{"formula": "Nb2C3", "sg": "No. 63", "xc": "DFT-PBEsol", "unit cell volume [Å³]": 197.5, "number of atoms in the cell": 20}